{"compound": "CaBiTiP3O12", "space_group": "R3c, rhombohedral", "method": "r²SCAN", "elastic constant (C11) [GPa]": 180, "elastic constant (C12) [GPa]": 80.5, "elastic constant (C13) [GPa]": 61.3, "elastic constant (C33) [GPa]": 133, "elastic constant (C44) [GPa]": 27.6, "elastic constant (C14) [GPa]": 15.5}